DFT results

[HSE] Cs2SrF4 (I4/mmm), +1% biaxial strain in the (001) plane, other dimensions held: lowest optical phonon at the zone centre (negative if imaginary) = 17.89 cm⁻¹
[rVV10] SnZr3S8 (C2/m): lowest optical phonon at the zone centre (negative if imaginary) = 26.66 cm⁻¹